Calculated properties

MACE-MPA-0 (machine-learned potential) gives tetragonal Cr$_4$Mn$_6$AlIn (P4/mmm, No. 123) ((1+1) SL) an elastic modulus C$_{44}$ of 104.7 GPa, a VRH Poisson's ratio of 0.208, a polycrystalline longitudinal elastic wave velocity v$_l$ of 5.654 km/s, a polycrystalline transverse sound velocity of 3.434 km/s and a Debye characteristic temperature from elastic data of 485.9 K.

MACE-MPA-0 (machine-learned potential) predicts that rhombohedral YZnSbO (R-3m, No. 166) has an elastic modulus C$_{44}$ of 29.38 GPa, a VRH Poisson's ratio of 0.337, a polycrystalline longitudinal elastic wave velocity v$_l$ of 3.984 km/s, a polycrystalline transverse sound velocity of 1.976 km/s and a Debye characteristic temperature from elastic data of 242.1 K.

PET-OMat-S (machine-learned potential) predicts that Zr4CoNi (I422) has an elastic modulus C$_{44}$ of 25.29 GPa, a VRH Poisson's ratio of 0.427, a polycrystalline longitudinal elastic wave velocity v$_l$ of 4.203 km/s, a polycrystalline transverse sound velocity of 1.501 km/s and a Debye characteristic temperature from elastic data of 192.2 K.

PET-OMat-S (machine-learned potential) predicts that tetragonal PbHgSe$_2$ (P4/mmm, No. 123) has an elastic modulus C$_{44}$ of 13.23 GPa, a VRH Poisson's ratio of 0.315, a polycrystalline longitudinal elastic wave velocity v$_l$ of 2.929 km/s, a polycrystalline transverse sound velocity of 1.522 km/s and a Debye characteristic temperature from elastic data of 168.3 K.

MACE-MPA-0 (machine-learned potential) gives Ru5Ni2Ge4 (P3m1) an elastic modulus C$_{44}$ of 34.42 GPa, a VRH Poisson's ratio of 0.415, a polycrystalline longitudinal elastic wave velocity v$_l$ of 5.238 km/s, a polycrystalline transverse sound velocity of 1.998 km/s and a Debye characteristic temperature from elastic data of 279.1 K.

GGA-PBEsol predicts that tetragonal BaMgZn (P4/nmm, No. 129) has an elastic modulus C$_{44}$ of 14.51 GPa, a Drude plasma energy ħω_p averaged over directions of 3.893 eV, an ω$_p$ (basal plane) of 4.554 eV, a c-axis Drude plasma frequency of 1.994 eV, a direction-averaged resistivity scaling figure of merit (ρ$_{0λ}$) of 16.50 10⁻¹⁶ Ω m² and a resistivity–mean free path product in the basal plane of 12.10 10⁻¹⁶ Ω m².

WC predicts that tetragonal La$_3$Mg$_4$Y (P4/mmm, No. 123) has an elastic modulus C$_{44}$ of 40.97 GPa and a VRH Poisson's ratio of 0.258.

EAM (force field) predicts that tetragonal Ti$_5$Co$_4$Cu (P4/mmm, No. 123) has an elastic modulus C$_{44}$ of 88.08 GPa and a VRH Poisson's ratio of 0.387.

PET-OMat-S (machine-learned potential) predicts that tetragonal Ru$_2$Ni$_2$Cu (I4/mmm, No. 139) has an elastic modulus C$_{44}$ of 147.6 GPa, a VRH Poisson's ratio of 0.280, a polycrystalline longitudinal elastic wave velocity v$_l$ of 5.893 km/s, a polycrystalline transverse sound velocity of 3.256 km/s and a Debye characteristic temperature from elastic data of 468.4 K.

MACE-MPA-0 (machine-learned potential) predicts that tetragonal SrCuCrAs$_2$ (I-4m2, No. 119) has an elastic modulus C$_{44}$ of 20.92 GPa, a VRH Poisson's ratio of 0.307, a polycrystalline longitudinal elastic wave velocity v$_l$ of 3.817 km/s, a polycrystalline transverse sound velocity of 2.015 km/s and a Debye characteristic temperature from elastic data of 244.3 K.

Stillinger-Weber (force field) gives rhombohedral ordered ZnSe$_{0.5}$Te$_{0.5}$ (R3m, No. 160) an elastic modulus C$_{44}$ of 23.95 GPa, a VRH Poisson's ratio of 0.320, a polycrystalline longitudinal elastic wave velocity v$_l$ of 4.558 km/s, a polycrystalline transverse sound velocity of 2.343 km/s and a Debye characteristic temperature from elastic data of 265.1 K.

r²SCAN predicts that cubic Mg$_2$YAg (F-43m, No. 216) has an elastic modulus C$_{44}$ of 38.82 GPa, a VRH Poisson's ratio of 0.296, a polycrystalline longitudinal elastic wave velocity v$_l$ of 4.434 km/s, a polycrystalline transverse sound velocity of 2.388 km/s and a Debye characteristic temperature from elastic data of 282.5 K.

GGA-PBEsol gives rhombohedral CaAl$_2$As$_2$ (R-3m, No. 166) an elastic modulus C$_{44}$ of 37.55 GPa, a VRH Poisson's ratio of 0.236, a polycrystalline longitudinal elastic wave velocity v$_l$ of 5.704 km/s, a polycrystalline transverse sound velocity of 3.354 km/s and a Debye characteristic temperature from elastic data of 389.5 K.